Calculated properties

Q: What does Boltzmann transport at a constant relaxation time (r²SCAN's bands fitted to HSE06's, with spin-orbit coupling) give for AgAuCdGeTe4 (space group I-4, No. 82) (temperature: 300, bands: hse06)?
A: The undoped Seebeck coefficient at 300 K is -64 uV/K.

Q: What does Boltzmann transport at a constant relaxation time (r²SCAN's bands fitted to HSE06's, with spin-orbit coupling) give for ordered Sn0.75Ge0.25 (space group Pmn21, No. 31) (temperature: 300, bands: hse06)?
A: The undoped Seebeck coefficient at 300 K is -29 uV/K.

Task: estimate the Boltzmann transport at a constant relaxation time (r²SCAN's bands fitted to HSE06's, with spin-orbit coupling) result for Li2LaScHg2Sb4 (space group P-3m1) (temperature: 300, bands: hse06).
Answer: undoped Seebeck coefficient at 300 K -17 uV/K